Computed values

orthorhombic VNbTaGe2 [Pmc2_1] by GGA-PBEsol -> unit cell volume 154.9 Å³, number of atoms in the cell 10
tetragonal NiCo2Y3 [P4/mmm] by SevenNet-0 (machine-learned potential) -> unit cell volume (6 atoms) 114.4 Å³
anyuiite (Pb2Au) by MACE-MPA-0 (machine-learned potential) -> volume of the unit cell (12 atoms) 323.0 Å³
cubic perovskite thallium manganese trichloride by optB86b-vdW -> cell volume (Z = 1) 122.2 Å³, volume per atom 24.44 Å³
monoclinic Mg16Sr7NaO24 [Cm] by PBE0 -> unit cell volume (Z = 2) 1167 Å³
tetragonal Cd2SeTe [I-42d] by PET-OMat-S (machine-learned potential) -> unit cell volume 528.0 Å³, number of atoms in the cell 16, volume per atom 33.00 Å³
monoclinic La3P2S [C2/m] by GGA-PBEsol -> conventional cell volume (12 atoms) 312.2 Å³
orthorhombic Sc3SiS2 [Immm] by HSE12+SOC -> unit cell volume 222.0 Å³, number of atoms in the cell 12
tetragonal thallium tetrafluoroaluminate (TlAlF4) [P4/mmm] by r2SCAN meta-GGA -> volume of the conventional unit cell (Z = 1) 83.94 Å³
orthorhombic PdTa2 [Fmmm] by r2SCAN meta-GGA -> unit cell volume 200.9 Å³, number of formula units Z 4
rhombohedral praseodymium orthogallate (PrGaO3) [R-3c] by HSE06 hybrid DFT -> unit cell volume (hexagonal axes) 347.7 Å³, number of formula units Z 6
orthorhombic MnCr11P6 [Imm2] by GGA-PBE -> unit cell volume (36 atoms) 420.5 Å³
Hf3Cu3Sn3Sb [R3c] by r2SCAN+rVV10 -> conventional cell volume (hexagonal axes, Z = 6) 1138 Å³
antiperovskite InLa3N [Pm-3m] by r2SCAN meta-GGA -> unit cell volume (Z = 1) 135.8 Å³
monoclinic Pt2VS6 [C2/m] by r2SCAN+rVV10 -> unit cell volume (18 atoms) 330.4 Å³
Bi2In2Se5 [P3m1] by r2SCAN+rVV10 -> cell volume (Z = 1) 264.1 Å³